Computed values

[r²SCAN] rock-salt calcium monosulfide (Fm-3m): elastic shear modulus = 43.3 GPa, elastic modulus = 105 GPa
[r²SCAN] Th(AsO4)Br (C2/m): electron effective mass along [010] = 1.8 m0, electron effective mass m_e* at 4° from c = 1.8 m0, CB effective mass m_e* at 4° from the a* direction = 9.6 m0
[r2SCAN+rVV10 with HSE06 band edges] ZnCdSe2 (I-42d), point defect F_Se, growth conditions most conducive to defect formation: formation energy at the VBM for charge state +1 = -0.07 eV, formation energy at the VBM for charge state 0 = 1.74 eV, formation energy at the VBM for charge state -1 = 3.10 eV
[r2SCAN+rVV10] OsCuKCl6 (C2): magnetization M = 0.2 μB per atom
[HSE06] 2H-MoSe2 (P63/mmc), interstitial H: emission FWHM at 300 K for hole capture in charge state 0 = 0.37 eV
[r2SCAN+rVV10] Li6Cd2ZnSi3Se12 (Pmn21): average volume per atom = 23 Å^3/atom
[r2SCAN + SOC] Sr2GeAsN (P21/m): valence-band spin-splitting energy = 0.00 meV, valence-band spin-splitting constant = 0.00 eV Å, spin splitting of the conduction band = 0.00 meV, conduction band spin splitting parameter α_c = 0.00 eV Å
[r²SCAN] Zn2YCa (P4/mmm): principal EFG component V_zz at the Zn site = 2.22 ×10²¹ V/m², η_Q(Zn) = 0.98, Zn NQCC (absolute value) = 6.56 MHz, highest nuclear quadrupole resonance frequency of zinc = 1.74 MHz
[r²SCAN] niobium oxide trifluoride (P212121): O NQCC (absolute value) = 1.12 MHz, highest nuclear quadrupole resonance frequency of oxygen = 0.329 MHz
[PBEsol+U] calcium metatantalate (C2/m) (remark: doubtful): harmonic mean of the directional hole effective masses = 1.391 m0
[r²SCAN] Cu2Zn0.5Mg0.5SiSe4 (Pmn21), substitutionally disordered alloy: average Zn–Se nearest-neighbor distance = 2.49 Å, average Mg–Se nearest-neighbor distance = 2.58 Å
[r2SCAN+rVV10] MnRb6S4 (P63mc): energy above hull (E_hull) = 0.0 meV/atom, cohesive energy per atom = 3.18 eV atom⁻¹, ρ_calc = 3.25 g/cc
[r²SCAN] Pt8Ni4Y (I4/mmm): ρλ along the worst axis = 14.3 ×10⁻¹⁶ Ω m², spin polarization P of the electric current = 21 %
[r²SCAN] alpha-moly disilicide, isolated La solute atom (remark: it replaces Si): ΔH_soln (at solute saturation) = 5.44 eV, volume difference relative to the pure host = 18.7 Å³ per solute atom
[r²SCAN] Y3Sb5O12 (I-43m): gravimetric heat capacity at constant volume (298 K) = 0.376 J g⁻¹ K⁻¹
[r²SCAN] VWNiIr (Pmmm): principal EFG component V_zz at the Ni site = -2.42 ×10²¹ V/m², η_Q(Ni) = 0.22, Ni NQCC (absolute value) = 9.47 MHz, highest nuclear quadrupole resonance frequency of nickel = 4.77 MHz
[r²SCAN] Sc2TiPd3 (Cmmm): optical dielectric constant (real part, 633 nm) = -4.7, absorptive part ε_2 of the complex permittivity for 633 nm light = 9.0
[r²SCAN] vanadium diantimonide (I4/mcm): N(E_F) with SOC = 0.45 per eV per atom
[HSE06] LiFeSiO4 (Pc), Zn substituting for Li, 1 in 4: computed maximum gap around the Fermi energy = 2.005 eV, computed occupied-unoccupied gap = 0.264 eV, net μ_spin per cell = 19 Bohr magnetons, maximum site-projected spin moment = 4.021 Bohr magnetons
[r²SCAN] CuNiLa2C (P4/mmm): imaginary part of the interband dielectric function at 3 eV = 8.1, imaginary part of the interband dielectric function at 5 eV = 6.1
[HSE06+BSE] VLiBeO4 (I-4): binding energy E_b of the lowest-energy direct exciton = 2.184 eV, photon energy of the first optically allowed exciton resonance = 3.562 eV, refractive index n at 589 nm with electron-hole interaction = 1.961
[r2SCAN+rVV10] U3Rb2Se8 (C2/m): total spin moment (SOC included) = 1.87 μB per formula unit
[r²SCAN] Sr5O4Te (I-4): computed E_g = 2.4 eV
[r²SCAN] Ca2Ni4SnAs3 (P-4m2): ⟨q_Bader⟩(Ca) = 1.41 e, ⟨q_Bader⟩(Ni) = -0.22 e, ⟨q_Bader⟩(Sn) = 0.22 e, ⟨q_Bader⟩(As) = -0.71 e
[r2SCAN+U] MoYCa2O6 (C2/m): magnetization M = 0.0 μB per atom
[r²SCAN] Mg3TaO5 (C2/m): E_f = -2.8 eV atom⁻¹
[PBEsol] Sn3IrFe4Ta2Ti (I-4m2): incompressibility = 190 GPa
[MGGAC] MgCaLi2Br4Cl2 (P1): computed smallest valence-to-conduction band gap at the same k-point = 6.294 eV
[r²SCAN] Bi2O6S (C2/c): incompressibility = 92 GPa
[r2SCAN+rVV10] AlKCs2As2 (Ibam): effective electron mass in the a direction = 0.18 m0, electron effective mass along [010] = 0.24 m0, electron effective mass along c = 0.24 m0
[HSE06] CuPd3, thin film exposing the (0001) face, thickness of about 9 Å, with substitution of the outermost Cu by Mn: computed E_g = 0.0 eV
[r²SCAN] InY4Si3 (Pmm2): mean atoms-in-molecules (AIM) basin volume for Y = 17.3 Å3, mean atoms-in-molecules (AIM) basin volume for In = 31.3 Å3, mean atoms-in-molecules (AIM) basin volume for Si = 28.7 Å3